Calculated properties

K2TlTaSe4 in I-42m, tetragonal, -3.6% biaxial strain in the (001) plane, other dimensions held
functional: DFT-PBEsol
lowest optical phonon frequency at Γ (imaginary shown as negative): 43.02 1/cm
mean high-frequency relative permittivity: 6.222
static refractive index n(0) averaged over directions: 2.494
ne − no: 0.434

Sr2TiVN4 in P4mm, tetragonal, double counting: fixed, bands: r2scan, kelvin: 600
functional: r2SCAN+DMFT at 600 K with a fixed double counting
spectral weight on magnetic ions normalised to the total at the poorer edge of the DMFT energy gap, assigned 0 if there is no gap or a broad band sets it: 0.00 %